Q: What does PBE give for ZrAlN<sub>2</sub> (space group P-3m1, #164)?
A: The volume of the unit cell (Z = 1) is 42.55 Å³.

Task: estimate the PET-OMat-S (machine-learned potential) result for PtTlSe (space group C2/m, #12).
Answer: unit cell volume 327.1 Å³ and number of formula units Z 4

Task: estimate the PBEsol result for ScIr<sub>2</sub>Cd (space group Fm-3m, #225).
Answer: volume of the conventional unit cell 258.2 Å³ and number of atoms in the cell 16

Q: What does r2SCAN give for GaRuO<sub>4</sub> (space group P-42<sub>1</sub>m, #113)?
A: The cell volume is 123.7 Å³, the number of atoms in the cell is 12 and the volume per atom is 10.31 Å³.

Q: What does HSE06 give for HfTiNi<sub>2</sub>Ge<sub>4</sub> (space group P4mm, #99)?
A: The volume of the conventional unit cell is 121.0 Å³ and the number of formula units Z is 1.

Q: What does PBEsol give for ScInAg$_2$F$_6$ (space group No. 225)?
A: The unit cell volume is 626.7 Å³ and the number of atoms in the cell is 40.

Q: What does PBE+D3 give for Li2CdSiO4 (space group C2221)?
A: The cell volume is 380.1 Å³ and the number of formula units Z is 4.

Task: estimate the r2SCAN result for Cu<sub>4</sub>GeO<sub>4</sub> (space group I4<sub>1</sub>/a, #88).
Answer: cell volume (Z = 4) 492.1 Å³ and volume per atom 13.67 Å³

Task: estimate the r2SCAN result for Li<sub>2</sub>Pb<sub>2</sub>O<sub>5</sub> (space group C2/m, #12).
Answer: cell volume (36 atoms) 452.9 Å³

Task: estimate the PBE+rVV10L result for Pb2SnTiO6 (space group P4/mmm).
Answer: unit cell volume 130.7 Å³ and number of formula units Z 1

Task: estimate the rev-vdW-DF2 result for BiSbAsTe<sub>3</sub>SI (space group Pm, #6).
Answer: volume of the unit cell 505.8 Å³ and number of formula units Z 2

Task: estimate the r2SCAN+rVV10 result for Sn<sub>2</sub>Sb<sub>2</sub>O<sub>5</sub> (space group P-3m1, #164).
Answer: volume of the unit cell 141.5 Å³ and number of formula units Z 1

Q: What does r2SCAN give for TiNbCN (space group P4/mmm)?
A: The unit cell volume is 41.80 Å³ and the number of atoms in the cell is 4.

Task: estimate the TM result for Re<sub>2</sub>N (space group P6<sub>3</sub>/mmc, #194).
Answer: cell volume (6 atoms) 68.27 Å³

Task: estimate the GAM result for CsRb<sub>3</sub>H<sub>4</sub>Po<sub>4</sub> (space group Imm2, #44).
Answer: unit-cell volume 915.0 Å³, number of formula units Z 2 and volume per atom 38.12 Å³

Q: What does r2SCAN give for Ni2Co3O8 (space group C2/m)?
A: The cell volume V (26 atoms) is 239.7 Å³ and the volume per atom is 9.220 Å³.

Task: estimate the r2SCAN result for Sc<sub>5</sub>Pt<sub>2</sub>Cu<sub>3</sub>Sn<sub>3</sub>Sb<sub>2</sub> (space group C2, #5).
Answer: cell volume 615.9 Å³ and number of formula units Z 2

Task: estimate the PBE result for TiTaSiGe (space group Pmm2, #25).
Answer: unit cell volume (Z = 1) 64.37 Å³

Q: What does PET-MAD-S 1.6 (machine-learned potential) give for YGaN2 (space group P4/mmm)?
A: The cell volume is 50.20 Å³ and the number of atoms in the cell is 4.

Q: What does PBEsol give for double perovskite Cs2NaYI6 (space group Fm-3m)?
A: The conventional cell volume is 1764 Å³ and the number of formula units Z is 4.

Task: estimate the PET-OMat-S (machine-learned potential) result for NaScO<sub>2</sub> (space group P6<sub>3</sub>/mmc, #194).
Answer: volume of the unit cell (Z = 2) 97.07 Å³

Task: estimate the HSE06 result for Ag<sub>15</sub>Ge<sub>2</sub>P<sub>15</sub>N<sub>32</sub> (space group P1, #1).
Answer: conventional cell volume (64 atoms) 713.6 Å³

Task: estimate the PBE+U result for Li<sub>2</sub>V<sub>6</sub>TlO<sub>12</sub> (space group P-3, #147).
Answer: cell volume V 224.7 Å³ and number of atoms in the cell 21

Q: What does r2SCAN give for HgGeF<sub>6</sub> (space group P-1, #2)?
A: The unit cell volume (16 atoms) is 193.3 Å³ and the volume per atom is 12.08 Å³.

Task: estimate the PBEsol result for Ta<sub>2</sub>VB<sub>6</sub> (space group R-3m, #166).
Answer: cell volume V (hexagonal axes) 233.6 Å³ and number of atoms in the cell 27

Q: What does r2SCAN give for Ba<sub>3</sub>CaTe<sub>4</sub> (space group P4/mmm, #123)?
A: The unit cell volume is 331.9 Å³, the number of formula units Z is 1 and the volume per atom is 41.49 Å³.

Q: What does vdW-DF-C09 give for Al<sub>3</sub>In<sub>5</sub> (space group Amm2, #38)?
A: The conventional cell volume is 370.1 Å³ and the number of formula units Z is 2.

Q: What does PBEsol give for Sc2GaGeO2 (space group P-4m2)?
A: The unit cell volume is 92.76 Å³ and the number of formula units Z is 1.

Q: What does r2SCAN give for NaBCl4 (space group I-42m)?
A: The cell volume V is 280.9 Å³ and the number of formula units Z is 2.

Q: What does r2SCAN give for La<sub>3</sub>Cu<sub>3</sub>Ag (space group C2/m, #12)?
A: The conventional cell volume is 670.3 Å³, the number of formula units Z is 4 and the volume per atom is 23.94 Å³.

Q: What does r2SCAN give for TlTaO<sub>3</sub> (space group I4<sub>1</sub>md, #109)?
A: The unit-cell volume (Z = 8) is 604.4 Å³.

Task: estimate the r2SCAN+rVV10 result for Mg3TeSeS (space group Cc, monoclinic).
Answer: unit cell volume 646.3 Å³ and number of formula units Z 4